Calculated properties

Task: estimate the DFT (PBE) result for rhombohedral hafnium vanadium tungsten carbide HfVWC2 in R3m.
Answer: volume of the conventional unit cell (hexagonal axes) 182.0 Å³ and number of formula units Z 3

Task: estimate the MACE-MPA-0 (machine-learned potential) result for Ni2Ge in P-62m.
Answer: cell volume V 107.4 Å³ and number of formula units Z 3

Task: estimate the DFT (PBE) result for hexagonal potassium lithium sulfide K5LiS3 in P-62m.
Answer: unit-cell volume (9 atoms) 292.1 Å³

Task: estimate the r2SCAN+rVV10 result for CsH2PO4 in P21/m.
Answer: volume of the unit cell (16 atoms) 223.4 Å³

Task: estimate the r2SCAN meta-GGA result for orthorhombic tantalum vanadium nitride TaVN2 in Pmm2.
Answer: conventional cell volume (4 atoms) 38.87 Å³

Q: What does r2SCAN meta-GGA give for orthorhombic LaOS in Cmce?
A: The volume of the conventional unit cell (Z = 8) is 469.4 Å³.

Task: estimate the r2SCAN+U result for tetragonal chromium niobium oxide CrNbO4 in I41md.
Answer: conventional cell volume 261.6 Å³ and number of formula units Z 4

Task: estimate the r2SCAN+rVV10 result for PdPtS3 in P-1.
Answer: unit-cell volume (10 atoms) 207.7 Å³

Q: What does DFT (PBE) give for orthorhombic As2GaIn2Sb in Imm2?
A: The volume of the unit cell (12 atoms) is 354.5 Å³.

Q: What does DFT (PBE) give for anatase TiO2 in I41/amd?
A: The unit cell volume (12 atoms) is 140.4 Å³.

Q: What does DFT (PBE) give for trigonal AsGa4P3 in P3m1?
A: The unit-cell volume is 172.5 Å³ and the number of formula units Z is 1.

Q: What does PET-OMat-S (machine-learned potential) give for PuRu2Si2 in I4/mmm?
A: The volume of the conventional unit cell (10 atoms) is 168.6 Å³ and the volume per atom is 16.86 Å³.